compound & space group & method & result \\
\hline
BaZr(AsO$_{4}$)$_{2}$ & C2/m & r2SCAN meta-GGA & conventional cell volume (24 atoms) 385.0 Å³ \\
HfMoGe$_{4}$ & C2/m & PET-OMat-S (machine-learned potential) & conventional cell volume (12 atoms) 200.3 Å³ \\
TiIrCuAl & F$\bar{4}$3m & DFT (PBEsol) & conventional cell volume 220.1 Å³; number of atoms in the cell 16 \\
Ge & - & GFN1-xTB (tight binding) & conventional cell volume (8 atoms) 195.1 Å³ \\
Rb$_{2}$AsS$_{3}$ & P2$_{1}$/c & r2SCAN meta-GGA & conventional cell volume 1719 Å³; number of atoms in the cell 48 \\
YSn & P2$_{1}$/m & DFT-LDA & conventional cell volume 102.7 Å³; number of atoms in the cell 4 \\
LaYNb2O8 & I-4 & AM05 & conventional cell volume (24 atoms) 313.4 Å³ \\
AgPS$_{2}$ & P4mm & HSEsol & conventional cell volume 71.65 Å³; number of atoms in the cell 4; volume per atom 17.91 Å³ \\
ScAuCo$_{4}$ & F$\bar{4}$3m & r2SCAN+rVV10 & conventional cell volume 316.0 Å³; number of atoms in the cell 24 \\
TlSbF$_{6}$ & R$\bar{3}$ & DFT-LDA & conventional cell volume (hexagonal axes) 351.2 Å³; number of formula units Z 3; volume per atom 14.63 Å³ \\
Pd$_{2}$Pt$_{7}$Sb$_{2}$Te$_{6}$ & Cm & r2SCAN+rVV10 & conventional cell volume (Z = 2) 754.5 Å³; volume per atom 22.19 Å³ \\
MnPt$_{2}$Co$_{3}$ & C2/m & MACE-MPA-0 (machine-learned potential) & conventional cell volume 156.6 Å³; number of atoms in the cell 12; volume per atom 13.05 Å³ \\